Computed values

- CuInSn2 (P4/mmm): AM05 unit cell volume 88.97 Å³, number of atoms in the cell 4
- iron trialuminide (P42/mnm): MACE-MPA-0 (machine-learned potential) unit cell volume (16 atoms) 245.7 Å³
- NaVMoCl6 (R3): r²SCAN+U unit cell volume (hexagonal axes) 629.1 Å³, number of atoms in the cell 27
- ordered Hg0.75Zn0.25Se0.5Te0.5 (Amm2): PBEsol unit cell volume 478.1 Å³, number of atoms in the cell 16
- Ti3GaN (titanium gallium nitride) (Cmcm): r2SCAN unit cell volume 270.8 Å³, number of atoms in the cell 20
- (H3O)Cl3·H2O (Pc): r2SCAN unit cell volume (20 atoms) 300.4 Å³
- intermetallic ZrNb2Mo2 (Cmcm): r²SCAN+rVV10 unit cell volume (Z = 4) 351.9 Å³
- ordered Sc0.75In0.25N (R-3m): PET-OMAD-S+D3(BJ) (machine-learned potential) unit cell volume (hexagonal axes) 269.2 Å³, number of atoms in the cell 24
- Sc2Hf3Ir3Cu2Sn2Sb3 (R3m): r2SCAN unit cell volume (hexagonal axes) 921.6 Å³, number of formula units Z 3
- Sr2IrRuFe2Si4 (C222): PET-OMat-S (machine-learned potential) unit cell volume 354.4 Å³, number of atoms in the cell 20
- ordered CdAl0.5In1.5O4 (R-3m): r²SCAN+rVV10 unit cell volume (hexagonal axes, 42 atoms) 540.6 Å³, volume per atom 12.87 Å³
- Cs2La2SSe3 (P3m1): r²SCAN+D3(BJ) unit cell volume (8 atoms) 278.7 Å³
- intermetallic PdHgIn4 (Imma): r2SCAN unit cell volume (48 atoms) 1166 Å³
- In2S2Se (I41md): PBEsol unit cell volume (20 atoms) 609.5 Å³
- intermetallic Ir2PdGa3 (P4/mmm): PBEsol unit cell volume (6 atoms) 83.94 Å³
- WMoC (tungsten molybdenum carbide) (P21212): PBE unit cell volume 151.0 Å³, number of formula units Z 4, volume per atom 12.59 Å³
- NaSmS2 (sodium samarium sulfide) (R-3m): vdW-DF-cx unit cell volume (hexagonal axes) 280.4 Å³, number of atoms in the cell 12
- Mg3CTe (Pm-3m): PBEsol unit cell volume (Z = 1) 88.70 Å³
- intermetallic Zr2IrZn (Amm2): r2SCAN unit cell volume 149.1 Å³, number of formula units Z 2
- Cu2Ta2Nb2O11 (copper tantalum niobium oxide) (C2/c): r²SCAN+U unit cell volume 841.2 Å³, number of formula units Z 4
- intermetallic Ni3Cu (Imm2): PBEsol unit cell volume 84.87 Å³, number of formula units Z 2
- SiF3 (Fm-3m): r2SCAN unit cell volume 470.7 Å³, number of formula units Z 8
- Hf3Co2PtGe3 (hafnium cobalt platinum germanide) (Amm2): r2SCAN unit cell volume (Z = 2) 277.9 Å³
- simple cubic elemental silicon: LDA unit cell volume (1 atom) 15.76 Å³
- GdRhO3 (Pnma): r2SCAN unit cell volume 233.8 Å³, number of formula units Z 4, volume per atom 11.69 Å³
- Bi2ScO4I (P4/mmm): r2SCAN unit cell volume (Z = 1) 140.2 Å³
- ordered Ga0.75Al0.25N (Cm): GFN1-xTB (tight binding) unit cell volume (16 atoms) 204.8 Å³
- SnTiVN4 (tin titanium vanadium nitride) (Cmc21): HSE06 unit cell volume (28 atoms) 283.0 Å³, volume per atom 10.11 Å³
- BaSO4 (F-43m): PBE unit cell volume (24 atoms) 403.7 Å³
- HgInAlTe4 (I-4): PET-OMAD-S (machine-learned potential) unit cell volume 458.0 Å³, number of formula units Z 2
- Hf2Zr2SiGe3O16 (P-4m2): SevenNet-0 (machine-learned potential) unit cell volume 283.7 Å³, number of formula units Z 1, volume per atom 11.82 Å³
- intermetallic Al2HgSn (Cm): PBEsol unit cell volume (8 atoms) 167.3 Å³, volume per atom 20.91 Å³